Simulation summary

[r2SCAN meta-GGA] intermetallic LaPtGa (Pnma, No. 62): unit cell volume = 259.1 Å³, number of formula units Z = 4, volume per atom = 21.59 Å³
[DFT (PBE)] intermetallic Li3ScCu3Al2 (P3m1, No. 156): conventional cell volume = 134.3 Å³, number of formula units Z = 1
[PBE+U] KMnCu2F7 (C2/m): cell volume V (22 atoms) = 324.9 Å³, volume per atom = 14.77 Å³
[PET-OMat-S (machine-learned potential)] GeSiC (Imm2): unit cell volume = 173.9 Å³, number of formula units Z = 4
[DFT (PBEsol)] calcium bismuth oxide Ca2Bi2O7 (C2/m, No. 12): cell volume = 381.8 Å³, number of formula units Z = 2
[r2SCAN+D3(BJ)-ATM] intermetallic Nb3Cu2 (I4/mmm, No. 139): volume of the unit cell = 155.1 Å³, number of atoms in the cell = 10, volume per atom = 15.51 Å³
[DFT (PBE)] W3Mo2Ru (Amm2): unit cell volume (12 atoms) = 189.7 Å³
[r2SCAN meta-GGA] HfLi4Zn (F-43m): unit cell volume (Z = 4) = 382.9 Å³, volume per atom = 15.96 Å³